DFT results

Crystal & Space group & Method & Result \\
\hline
SeS2 & P1 & SevenNet-l3i5+D3(BJ) (machine-learned potential) & unit cell volume 159.3 Å³; number of formula units Z 2; volume per atom 26.54 Å³ \\
Pd2Pt3Al2 & Ibam & r2SCAN & unit cell volume (28 atoms) 417.8 Å³; volume per atom 14.92 Å³ \\
Sc2Ni2Pb & Immm & r2SCAN & unit cell volume (Z = 2) 176.2 Å³ \\
B1 LaS & - & PBEsol & unit cell volume (8 atoms) 195.4 Å³ \\
Ni3Fe & Pmmm & LDA & unit cell volume 40.85 Å³; number of atoms in the cell 4 \\
RhSn & Pnma & r2SCAN & unit cell volume (8 atoms) 149.9 Å³; volume per atom 18.74 Å³ \\
LuAg2 & P6/mmm & PET-MAD-S 1.6 (machine-learned potential) & unit cell volume (Z = 1) 61.92 Å³ \\
GeCu & P63/mmc & TM & unit cell volume (4 atoms) 59.03 Å³; volume per atom 14.76 Å³ \\
CdMg3O4 & P-4m2 & HSEsol+SOC & unit cell volume 100.7 Å³; number of atoms in the cell 8; volume per atom 12.59 Å³ \\
La6Ir2Pt & P-31m & r2SCAN & unit cell volume (9 atoms) 304.8 Å³ \\
Cu16Mg7FeO32 & P1 & HSE06 & unit cell volume 636.7 Å³; number of formula units Z 1 \\
Ag2H6N2IBr & Pm & r2SCAN+D4 & unit cell volume (Z = 1) 176.4 Å³; volume per atom 14.70 Å³ \\
h-BaTiO3 & - & PBE & unit cell volume 404.0 Å³; number of atoms in the cell 30; volume per atom 13.47 Å³ \\
MoHg7As7P6 & R3 & r2SCAN & unit cell volume (hexagonal axes) 1629 Å³; number of atoms in the cell 63; volume per atom 25.85 Å³ \\
Y4C2Se & R-3m & rev-vdW-DF2 & unit cell volume (hexagonal axes) 451.5 Å³; number of formula units Z 3 \\
GaB2P2Sb & P3m1 & revTPSS & unit cell volume 99.61 Å³; number of formula units Z 1; volume per atom 16.60 Å³ \\